Computed values

trigonal Lu2O2S (P-3m1)
functional: r2SCAN
magnetic moment: 0.00 μB per atom

trigonal ZrNbCAs (P-3m1)
functional: r2SCAN
magnetic moment: 0.00 μB per atom

orthorhombic MnNp2O6 (manganese neptunium oxide) (Immm)
functional: r²SCAN+U
magnetic moment: 0.00 μB per atom

trigonal GaGeTe (P-3m1)
functional: r²SCAN+rVV10
magnetic moment: 0.00 μB per atom

MnRhIr (Pnma)
functional: r2SCAN
magnetic moment: 0.00 μB per atom

orthorhombic EuLuAl2O6 (europium lutetium aluminum oxide) (Pmc2_1)
functional: r2SCAN
magnetic moment: 0.60 μB per atom

Ti2NiPt5 (Pmm2)
functional: r2SCAN
magnetic moment: 0.00 μB per atom

monoclinic CsTl4F5 (cesium thallium fluoride) (P2_1/m)
functional: r2SCAN
magnetic moment: 0.00 μB per atom

orthorhombic U2BeSi4B3 (Pmm2)
functional: r2SCAN
magnetic moment: 0.00 μB per atom

orthorhombic CsTcO4 (cesium technetium oxide) (Pnma)
functional: r2SCAN
magnetic moment: 0.00 μB per atom

trigonal CeCuZnP2 (cerium copper zinc phosphide) (P3m1)
functional: r2SCAN
magnetic moment: 0.19 μB per atom

cubic MoF3 (molybdenum fluoride) (Pm-3m)
functional: HSE06
magnetic moment: 0.00 μB per atom

hexagonal BI3 (P6_3/mmc)
functional: HSE06+D3
magnetic moment: 0.00 μB per atom

cubic TlPt3O4 (thallium platinum oxide) (Fm-3m)
functional: r2SCAN
magnetic moment: 0.00 μB per atom

monoclinic Li5CuBeO3(O2)4 (Cm)
functional: PBE
magnetic moment: 0.01 μB per atom

ZrRh6Si3P (P-6m2)
functional: r2SCAN
magnetic moment: 0.00 μB per atom

monoclinic Ta3Ni4P4 (tantalum nickel phosphide) (Pm)
functional: r2SCAN
magnetic moment: 0.00 μB per atom

orthorhombic Li9Rh7B4 (lithium rhodium boride) (Cmmm)
functional: r2SCAN
magnetic moment: 0.00 μB per atom

BaB2OF6 (C2)
functional: PBE
magnetic moment: 0.00 μB per atom

orthorhombic BiOBr (Pnma)
functional: HSEsol
magnetic moment: 0.00 μB per atom

hexagonal NaCaBO3 (P6_3/mmc)
functional: r2SCAN
magnetic moment: 0.00 μB per atom

tetragonal Fe3Al2Ge3 (iron aluminum germanide) (P-4n2)
functional: LDA
magnetic moment: 0.00 μB per atom

cubic Lu4FeC3 (lutetium iron carbide) (Pm-3m)
functional: r2SCAN
magnetic moment: 0.35 μB per atom

LiNi2Si2 (P-3m1)
functional: r2SCAN
magnetic moment: 0.00 μB per atom